First-principles data

Formula & Space group & Method & Result \\
\hline
Ti8GaSb2 & C2/m & r2SCAN & states at the Fermi level per eV per atom of its element (Ti 3d) 0.62; states at the Fermi level per eV per atom of its element (Ga 4s) 0.005; states at the Fermi level per eV per atom of its element (Ga 4p) 0.11; states at the Fermi level per eV per atom of its element (Sb 5s) 0.010; states at the Fermi level per eV per atom of its element (Sb 5p) 0.10 \\
monoclinic In$_{3}$Mg$_{6}$Zn & P2$_{1}$/m, monoclinic & r2SCAN & states at the Fermi level per eV per atom of its element (Zn 3d) 0.006; states at the Fermi level per eV per atom of its element (In 5s) 0.11; states at the Fermi level per eV per atom of its element (In 5p) 0.47 \\
orthorhombic Au$_{7}$Cu$_{2}$Pd$_{3}$ & Fmmm, orthorhombic & r2SCAN & states at the Fermi level per eV per atom of its element (Pd 4d) 0.28; states at the Fermi level per eV per atom of its element (Cu 3d) 0.089; states at the Fermi level per eV per atom of its element (Au 5d) 0.10 \\
monoclinic Ba$_{3}$CuRh & P2$_{1}$/m, monoclinic & r2SCAN & states at the Fermi level per eV per atom of its element (Ba 5d) 0.40; states at the Fermi level per eV per atom of its element (Rh 4d) 0.23; states at the Fermi level per eV per atom of its element (Cu 3d) 0.041 \\
monoclinic Cr$_{2}$Mo$_{2}$V$_{3}$ & C2/m, monoclinic & r2SCAN & states at the Fermi level per eV per atom of its element (V 3d) 0.95; states at the Fermi level per eV per atom of its element (Mo 4d) 0.39; states at the Fermi level per eV per atom of its element (Cr 3d) 0.49 \\
orthorhombic AuCa$_{3}$Pd$_{3}$ & Cmcm, orthorhombic & r2SCAN & states at the Fermi level per eV per atom of its element (Ca 3d) 0.26; states at the Fermi level per eV per atom of its element (Pd 4d) 0.14; states at the Fermi level per eV per atom of its element (Au 5d) 0.079 \\
tetragonal Al$_{4}$Ca$_{2}$Pt$_{3}$Si & P$\bar{4}$m2, tetragonal & r2SCAN & states at the Fermi level per eV per atom of its element (Ca 3d) 0.39; states at the Fermi level per eV per atom of its element (Pt 5d) 0.22; states at the Fermi level per eV per atom of its element (Al 3p) 0.43; states at the Fermi level per eV per atom of its element (Si 3p) 0.23 \\
tetragonal Cr$_{3}$Ir$_{4}$Ni & I4/mmm, tetragonal & r2SCAN & states at the Fermi level per eV per atom of its element (Cr 3d) 0.85; states at the Fermi level per eV per atom of its element (Ni 3d) 1.35; states at the Fermi level per eV per atom of its element (Ir 5d) 0.86 \\
cubic Cu$_{3}$HfTe$_{4}$ & P$\bar{4}$3m, cubic & r2SCAN+rVV10 & states at the Fermi level per eV per atom of its element (Cu 3d) 0.47; states at the Fermi level per eV per atom of its element (Hf 5d) 0.64; states at the Fermi level per eV per atom of its element (Te 5s) 0.008; states at the Fermi level per eV per atom of its element (Te 5p) 0.78 \\
tetragonal Ca$_{2}$GeNi$_{4}$P$_{3}$ & P$\bar{4}$m2, tetragonal & r2SCAN & states at the Fermi level per eV per atom of its element (Ca 3d) 0.28; states at the Fermi level per eV per atom of its element (Ni 3d) 0.66; states at the Fermi level per eV per atom of its element (Ge 4s) 0.11; states at the Fermi level per eV per atom of its element (Ge 4p) 0.25; states at the Fermi level per eV per atom of its element (P 3p) 0.41 \\
tetragonal B$_{2}$Fe$_{2}$Zr & I4/mmm, tetragonal & r2SCAN & states at the Fermi level per eV per atom of its element (Zr 4d) 0.34; states at the Fermi level per eV per atom of its element (Fe 3d) 0.38; states at the Fermi level per eV per atom of its element (B 2p) 0.13 \\
orthorhombic FeVZr & Amm2, orthorhombic & r2SCAN & states at the Fermi level per eV per atom of its element (Zr 4d) 0.60; states at the Fermi level per eV per atom of its element (V 3d) 0.89; states at the Fermi level per eV per atom of its element (Fe 3d) 0.49 \\
monoclinic CaP$_{2}$Pd$_{3}$ & C2/m, monoclinic & r2SCAN & states at the Fermi level per eV per atom of its element (Ca 3d) 0.27; states at the Fermi level per eV per atom of its element (Pd 4d) 0.37; states at the Fermi level per eV per atom of its element (P 3p) 0.50 \\
monoclinic GaSiTi$_{2}$ & P2$_{1}$/m, monoclinic & r2SCAN & states at the Fermi level per eV per atom of its element (Ti 3d) 0.89; states at the Fermi level per eV per atom of its element (Ga 4s) 0.004; states at the Fermi level per eV per atom of its element (Ga 4p) 0.086; states at the Fermi level per eV per atom of its element (Si 3p) 0.053 \\
monoclinic MoRh$_{6}$V$_{3}$ & P2$_{1}$/m, monoclinic & r2SCAN & states at the Fermi level per eV per atom of its element (V 3d) 1.07; states at the Fermi level per eV per atom of its element (Mo 4d) 0.82; states at the Fermi level per eV per atom of its element (Rh 4d) 0.50 \\
LaZnBi2 & P4/nmm & r2SCAN+rVV10 & states at the Fermi level per eV per atom of its element (La 5d) 0.49; states at the Fermi level per eV per atom of its element (La 4f) 0.14; states at the Fermi level per eV per atom of its element (Zn 3d) 0.004; states at the Fermi level per eV per atom of its element (Bi 6s) 0.029; states at the Fermi level per eV per atom of its element (Bi 6p) 0.25 \\
VCo5 & Cmmm & r2SCAN & states at the Fermi level per eV per atom of its element (V 3d) 0.67; states at the Fermi level per eV per atom of its element (Co 3d) 0.70 \\
HfPd & Cmcm & r2SCAN & states at the Fermi level per eV per atom of its element (Hf 5d) 0.75; states at the Fermi level per eV per atom of its element (Pd 4d) 0.11 \\
La3Pd3Bi4 & I-43d & r2SCAN+rVV10 & states at the Fermi level per eV per atom of its element (La 5d) 0.70; states at the Fermi level per eV per atom of its element (La 4f) 0.10; states at the Fermi level per eV per atom of its element (Pd 4d) 0.34; states at the Fermi level per eV per atom of its element (Bi 6s) 0.019; states at the Fermi level per eV per atom of its element (Bi 6p) 0.76 \\
monoclinic AgSe$_{5}$ & Cc, monoclinic & r2SCAN+rVV10 & states at the Fermi level per eV per atom of its element (Ag 4d) 0.20; states at the Fermi level per eV per atom of its element (Se 4p) 0.39 \\
hexagonal N$_{2}$SSiTi$_{4}$ & P$\bar{6}$m2, hexagonal & r2SCAN & states at the Fermi level per eV per atom of its element (Ti 3d) 0.96; states at the Fermi level per eV per atom of its element (Si 3p) 0.26; states at the Fermi level per eV per atom of its element (N 2p) 0.062; states at the Fermi level per eV per atom of its element (S 3p) 0.071 \\
hexagonal AcAg$_{4}$Ba & P6/mmm, hexagonal & r2SCAN & states at the Fermi level per eV per atom of its element (Ba 5d) 0.83; states at the Fermi level per eV per atom of its element (Ac 6d) 1.42; states at the Fermi level per eV per atom of its element (Ac 5f) 0.15; states at the Fermi level per eV per atom of its element (Ag 4d) 0.035 \\
Y2ScGa2 & P4/mbm & r2SCAN & states at the Fermi level per eV per atom of its element (Y 4d) 0.75; states at the Fermi level per eV per atom of its element (Sc 3d) 0.82; states at the Fermi level per eV per atom of its element (Ga 4s) 0.004; states at the Fermi level per eV per atom of its element (Ga 4p) 0.36 \\
cubic Ba$_{2}$O$_{6}$ReTb & Fm$\bar{3}$m, cubic & r2SCAN & states at the Fermi level per eV per atom of its element (Ba 5d) 0.082; states at the Fermi level per eV per atom of its element (Tb 5d) 0.096; states at the Fermi level per eV per atom of its element (Re 5d) 2.34; states at the Fermi level per eV per atom of its element (O 2p) 0.23 \\
Ca3RhAu2 & Pnma & r2SCAN & states at the Fermi level per eV per atom of its element (Ca 3d) 0.32; states at the Fermi level per eV per atom of its element (Rh 4d) 0.52; states at the Fermi level per eV per atom of its element (Au 5d) 0.058 \\
monoclinic InIr$_{2}$Mg$_{8}$ & C2/m, monoclinic & r2SCAN & states at the Fermi level per eV per atom of its element (Ir 5d) 0.29; states at the Fermi level per eV per atom of its element (In 5s) 0.041; states at the Fermi level per eV per atom of its element (In 5p) 0.79 \\
tetragonal Ga$_{7}$SnSr$_{2}$ & P$\bar{4}$m2, tetragonal & r2SCAN & states at the Fermi level per eV per atom of its element (Sr 4d) 0.15; states at the Fermi level per eV per atom of its element (Ga 4s) 0.052; states at the Fermi level per eV per atom of its element (Ga 4p) 0.21; states at the Fermi level per eV per atom of its element (Sn 5s) 0.082; states at the Fermi level per eV per atom of its element (Sn 5p) 0.18 \\
cubic Ge$_{6}$Hf$_{4}$Ni$_{7}$ & Im$\bar{3}$m, cubic & r2SCAN & states at the Fermi level per eV per atom of its element (Hf 5d) 0.88; states at the Fermi level per eV per atom of its element (Ni 3d) 0.89; states at the Fermi level per eV per atom of its element (Ge 4s) 0.029; states at the Fermi level per eV per atom of its element (Ge 4p) 0.31 \\
orthorhombic Ge$_{2}$SeY$_{3}$ & Immm, orthorhombic & r2SCAN & states at the Fermi level per eV per atom of its element (Y 4d) 0.34; states at the Fermi level per eV per atom of its element (Ge 4s) 0.005; states at the Fermi level per eV per atom of its element (Ge 4p) 0.67; states at the Fermi level per eV per atom of its element (Se 4p) 0.094 \\
hexagonal AlC$_{2}$SiTa$_{4}$ & P$\bar{6}$m2, hexagonal & r2SCAN & states at the Fermi level per eV per atom of its element (Ta 5d) 0.43; states at the Fermi level per eV per atom of its element (Al 3p) 0.063; states at the Fermi level per eV per atom of its element (Si 3p) 0.30; states at the Fermi level per eV per atom of its element (C 2p) 0.056 \\
tetragonal AgAlPdPt & P4mm, tetragonal & r2SCAN & states at the Fermi level per eV per atom of its element (Pd 4d) 0.17; states at the Fermi level per eV per atom of its element (Pt 5d) 0.19; states at the Fermi level per eV per atom of its element (Ag 4d) 0.052; states at the Fermi level per eV per atom of its element (Al 3p) 0.28 \\
triclinic Mg$_{2}$Pd$_{8}$Pt$_{3}$ & P$\bar{1}$, triclinic & r2SCAN & states at the Fermi level per eV per atom of its element (Pd 4d) 1.31; states at the Fermi level per eV per atom of its element (Pt 5d) 1.46 \\